MgTiRhAl (F-43m) by r²SCAN => mean on site force constant (Mg) 137 N/m, mean on site force constant (Ti) 178 N/m, mean on site force constant (Rh) 131 N/m, mean on site force constant (Al) 136 N/m
BaGdAgS₃ (Cmcm) by r2SCAN+rVV10 => mean on site force constant (Ag) 77 N/m, mean on site force constant (Ba) 63 N/m, mean on site force constant (Gd) 120 N/m, mean on site force constant (S) 98 N/m
MnHfO₄ (P2/c) by r2SCAN+U => mean on site force constant (Mn) 459 N/m, mean on site force constant (Hf) 322 N/m, mean on site force constant (O) 242 N/m
K2Pb(SO4)2 (R-3m) by r²SCAN => mean on site force constant (K) 45 N/m, mean on site force constant (Pb) 68 N/m, mean on site force constant (S) 1192 N/m, mean on site force constant (O) 339 N/m
Cu₂CrSe₄ (I-42m) by r2SCAN+rVV10 => mean on site force constant (Cu) 115 N/m, mean on site force constant (Cr) 340 N/m, mean on site force constant (Se) 149 N/m
stannite Cu₂HgSnSe₄ (I-42m) by r²SCAN => mean on site force constant (Cu) 58 N/m, mean on site force constant (Hg) 62 N/m, mean on site force constant (Sn) 165 N/m, mean on site force constant (Se) 119 N/m
TaOF3 (Cmcm) by r2SCAN+rVV10 => mean on site force constant (Ta) 678 N/m, mean on site force constant (O) 291 N/m, mean on site force constant (F) 160 N/m
Sr₆Te₃Se₂S (C2/m) by r2SCAN+rVV10 => mean on site force constant (Sr) 71 N/m, mean on site force constant (Te) 77 N/m, mean on site force constant (Se) 69 N/m, mean on site force constant (S) 60 N/m
K₂Se₂O₇ (C2/c) by r²SCAN => mean on site force constant (K) 36 N/m, mean on site force constant (Se) 929 N/m, mean on site force constant (O) 266 N/m
InS (R3m) by r2SCAN+rVV10 => mean on site force constant (In) 67 N/m, mean on site force constant (S) 87 N/m
In2CrVO6 (R3) by r2SCAN+U => mean on site force constant (In) 258 N/m, mean on site force constant (Cr) 340 N/m, mean on site force constant (V) 293 N/m, mean on site force constant (O) 200 N/m
Zr₅NiSb₃ (P6₃/mcm) by r²SCAN => mean on site force constant (Zr) 144 N/m, mean on site force constant (Ni) 77 N/m, mean on site force constant (Sb) 150 N/m
orthorhombic CoP by r²SCAN => mean on site force constant (Co) 191 N/m, mean on site force constant (P) 208 N/m
gadolinium aluminum garnet (Gd₃Al₅O₁₂) by r²SCAN => mean on site force constant (Gd) 253 N/m, mean on site force constant (Al) 375 N/m, mean on site force constant (O) 245 N/m